Computed values

r2SCAN run on GeNbO4 in Pna21 finished: heat of formation = -2.30 eV per atom
r2SCAN run on LuScO3 in P63cm finished: heat of formation = -3.81 eV per atom
PBEsol run on ScW2C3 in P63/mmc finished: heat of formation = -0.28 eV per atom
r2SCAN run on ScZrVNi3 in R3m finished: heat of formation = -0.32 eV per atom
TM run on Mg2NH in R-3m finished: heat of formation = -0.55 eV per atom
SCAN run on AuRhGeS4 in Imma (remark: doubtful: it includes the strain energy of another functional's geometry) finished: heat of formation = -0.45 eV per atom
PET-MAD-S 1.6 (machine-learned potential) run on In3PAsN in Imm2 finished: heat of formation = -0.15 eV per atom
r2SCAN run on YMgPt2 in P4/mmm finished: heat of formation = -1.03 eV per atom
r2SCAN run on PtGeO3 in Pm finished: heat of formation = -1.23 eV per atom
HSE06 run on LaY2In3 in P4/mmm finished: heat of formation = -0.62 eV per atom
r2SCAN run on LuPd2Si in Pnma finished: heat of formation = -0.99 eV per atom
r2SCAN+U run on K3NpO2F5 in I41/a finished: heat of formation = -3.16 eV per atom
PBEsol run on CeCoIn5 in P4/mmm finished: heat of formation = -0.28 eV per atom
r2SCAN run on LiTiGa6 in P4/mmm finished: heat of formation = -0.23 eV per atom
r2SCAN+D3 run on AgTaO3 in R3c finished: heat of formation = -2.24 eV per atom
BEEF-vdW run on Ag6Cu in R-3m (remark: doubtful: it includes the strain energy of another functional's geometry) finished: heat of formation = 0.06 eV per atom
r2SCAN run on IrOF4 in P-3c1 finished: heat of formation = -1.41 eV per atom
r2SCAN run on Ni4Zn3Ge in I4/mmm finished: heat of formation = -0.24 eV per atom
r2SCAN run on ordered Ta1.5Nb1.5Rh in Pmm2 finished: heat of formation = -0.34 eV per atom
r2SCAN run on SmAsS in Pnma finished: heat of formation = -1.82 eV per atom
r2SCAN+rVV10 run on Tl2SrO2 in R-3m finished: heat of formation = -1.66 eV per atom
r2SCAN run on Mn6Si5 in Ibam finished: heat of formation = -0.34 eV per atom
r2SCAN+rVV10 run on Pb2US4Br in C2/m finished: heat of formation = -1.12 eV per atom
HSE06 run on SrCd2PbTeSe3 in Pm finished: heat of formation = -0.98 eV per atom